Simulation summary

r2SCAN meta-GGA predicts that orthorhombic NiCo5GeSi (Pmmn, #59) has a unit cell volume (Z = 2) of 175.2 Å³.
r2SCAN meta-GGA predicts that Sr2(CN2)Br2 (C2/m) has a unit cell volume (Z = 2) of 323.1 Å³ and a volume per atom of 23.08 Å³.
DFT (PBEsol) gives trigonal CdZn5Se6 (P31m, #157) a cell volume V of 278.8 Å³, a number of formula units Z of 1 and a volume per atom of 23.23 Å³.
DFT (PBE) predicts that D03-ordered AlFe3 has a unit cell volume (16 atoms) of 189.1 Å³.
MACE-MPA-0 (machine-learned potential) gives Ca2CN2O (R-3m) a cell volume V (hexagonal axes, 18 atoms) of 264.2 Å³.
DFT (PBEsol) predicts that orthorhombic In4HgPd (Imma, #74) has a unit cell volume of 1143 Å³, a number of atoms in the cell of 48 and a volume per atom of 23.81 Å³.
vdW-DF-cx predicts that tetragonal CaAgTeF (P4/nmm, #129) has a cell volume V (8 atoms) of 162.1 Å³.
PET-OMat-S (machine-learned potential) predicts that BaPd2Cu3 (P6/mmm) has a volume of the conventional unit cell (Z = 1) of 109.6 Å³ and a volume per atom of 18.27 Å³.
DFT (PBEsol) gives Ta5Mo3 (P4/mmm) (remark: doubtful: it relaxed to a cell whose proportions differ from the given one's by over 8%) a unit cell volume (8 atoms) of 133.0 Å³.
r2SCAN meta-GGA gives tetragonal InCuAu (I4mm, #107) a volume of the unit cell of 102.4 Å³ and a number of atoms in the cell of 6.
DFT-LDA gives tetragonal YLiO2 (P4/nmm, #129) a unit cell volume of 94.61 Å³ and a number of atoms in the cell of 8.
r2SCAN meta-GGA gives Na4Ge2Te5 (P-1) a cell volume V of 692.6 Å³ and a number of formula units Z of 2.
r2SCAN+rVV10 predicts that Hf3SSeTe4 (P3m1) has a unit cell volume of 256.0 Å³ and a number of atoms in the cell of 9.
r2SCAN meta-GGA predicts that SrMnNiAs2 (I-4m2) has a conventional cell volume (10 atoms) of 198.0 Å³.
r2SCAN+U gives PbNi2ScO6 (R3) a cell volume V (hexagonal axes, Z = 3) of 330.9 Å³.
MACE-MPA-0 (machine-learned potential) gives tetragonal IrMg2Si2 (P4/mbm, #127) a unit-cell volume (Z = 2) of 161.0 Å³.